According to DFT-PBEsol, C2Hf4SnZn in P-6m2 has a lowest optical phonon at the zone centre (negative if imaginary) of 45.69 cm⁻¹, a resistivity from phonons at 300 K (in the basal plane) of 17.16 μΩ cm, a resistivity from phonons at 300 K (along c) of 206.3 μΩ cm, an electron-phonon coupling constant λ of 0.459 and an electrons' mean free path at 300 K of 10.09 nm. According to vdW-DF3-opt1, CsNaTe in P-6m2 has a lowest optical phonon at the zone centre (negative if imaginary) of 51.19 cm⁻¹. At the Stillinger-Weber (force field) level, HgSe2Te2Zn3 in P3m1 (+1.5% uniaxial strain along [11-20]) shows a lowest optical phonon at the zone centre (negative if imaginary) of 35.00 cm⁻¹. According to MACE-MPA-0+D3(BJ) (machine-learned potential), Sc2Se2Te in Immm has a lowest optical phonon at the zone centre (negative if imaginary) of 46.32 cm⁻¹.